First-principles data

[r2SCAN+U and HSE06] Mg₂NbVO₆ [#146] (remark: signs depend on the cell's orientation): piezoelectric strain coefficient d11 = 2.9 pC/N, piezoelectric strain coefficient d14 = 3.8 pC/N, piezoelectric strain coefficient d15 = -4.8 pC/N, piezoelectric strain coefficient d22 = 0.9 pC/N, piezoelectric strain coefficient d31 = -1.1 pC/N, piezoelectric strain coefficient d33 = 3.9 pC/N